Calculated properties

compound	symmetry	case	theory	remark	result
Fm-3m NaF(100) on I-4 ZnIn2Te4(001), fit 2	-	-	r²SCAN+rVV10 with HSE06 band edges	-	valence band offset E_v(NaF) − E_v(ZnIn₂Te₄) -4.12 eV; conduction band offset E_c(NaF) − E_c(ZnIn₂Te₄) 3.27 eV
strontium lanthanum tin carbide (SrLa₂SnC)	No. 123	-	r²SCAN	-	enthalpy of formation -0.51 eV atom⁻¹
LuCoIrGe2	I-4m2	+1.5% biaxial strain in the (001) plane	PET-OMat-S (machine-learned potential)	-	volume per atom 16.9 Å³ per atom
intermetallic Pd₄In₃Ga	No. 123	-	r²SCAN	-	ρλ along the worst axis 12.0 ×10⁻¹⁶ Ω m²
Sr2MgAg2	C2/m	-	r²SCAN	-	DOS at the Fermi level 0.52 per eV per atom
Nb₂CSe₂	No. 166	-	r²SCAN+rVV10	-	ρλ along the worst axis 175 ×10⁻¹⁶ Ω m²
titanium aluminum nitride (Ti₂AlN)	No. 160	-	r²SCAN	-	intraband plasma frequency Ω_p 3.9 eV; square root of the mean-square Fermi velocity 0.42 ×10⁶ m/s; density of states at the Fermi level for both spins 0.43 per eV per atom; EPC constant λ 0.27; λ_tr 0.29; phonon energy ħω where cumulative λ_tr(ω) reaches λ_tr/2 34 meV
sodium zinc orthosilicate	No. 7	-	r²SCAN	-	root-mean-square displacement of Na along one axis at 298 K 0.118 angstrom; root-mean-square displacement of Zn along one axis at 298 K 0.089 angstrom; root-mean-square displacement of Si along one axis at 298 K 0.077 angstrom; root-mean-square displacement of O along one axis at 298 K 0.103 angstrom
intermetallic SrCu₉Sn₄	No. 140	-	r²SCAN	metallic, and in good metals electrons carry most of the heat	K/G 1.91; speed of longitudinal sound waves 4.62 km/s; v_t 2.57 km/s; average sound speed v_avg 2.86 km/s; Debye temperature (Θ_D) 335 K; lower limit of lattice thermal conductivity 0.84 W m-1 K-1
calcium iridium gold nitride (Ca₂IrAuN)	No. 123	-	r²SCAN	-	bare Drude plasma energy 5.16 eV; lowest principal unscreened plasma frequency 3.26 eV; energy of the lowest-lying plasmon 13.45 eV; quasi-static Q_LSPR (−ε_1/ε_2) at 633 nm 0.44; α_s (opaque sample) 42 %
Ca₃GeSi₂O₉	No. 2	-	r²SCAN	-	energy separation between the two highest valence bands 0.00 eV
iridium gold boride (Ir₂AuB₂)	No. 139	-	r²SCAN	-	B-site V_zz -1.41 ×10²¹ V/m²; electric field gradient asymmetry η at the boron nucleus 0.00; B NQCC (absolute value) 1.38 MHz; highest B NQR frequency 0.692 MHz
InAsS	No. 11	-	HSE06 with spin–orbit coupling	-	Seebeck coefficient S (undoped, DOS scattering, 300 K) 76 μV K⁻¹
LaYRh4Sn2	P-6m2	-	r²SCAN	-	lightness (L*) 79; a* coordinate in CIELAB color space -3; CIE b* 6; C* 7
In₂BAl₅N₈	No. 8	-	GW (G0W0@r²SCAN)	-	theoretical electronic band gap 3.25 eV
LiInGaAsTe2	Imm2	bands: hse06, direction: fastest, kelvin: 300, field: 100, length: 50	ensemble Monte Carlo (on r²SCAN's valleys corrected by HSE06)	-	Monte Carlo electron mobility along the field 1300 cm2/V·s